First-principles data

tetragonal Li1 Na1 O6 Te1 Th1 [#84] was studied in DFT-r2SCAN, where its unit-cell volume (20 atoms) equals 258.6 Å³.
monoclinic C2H10Cl2N2O [#14] was studied in r²SCAN+rVV10, where its unit-cell volume (68 atoms) equals 620.2 Å³ and its volume per atom equals 9.120 Å³.
Within SevenNet-l3i5 (machine-learned potential), monoclinic indium gallium aluminum oxide (In2GaAlO6) [#8] is found to have a unit-cell volume of 247.6 Å³ and a number of formula units Z of 2.
orthorhombic YGa4Al intermetallic [#51] was studied in DFT-r2SCAN, where its unit-cell volume equals 222.0 Å³ and its number of atoms in the cell equals 12.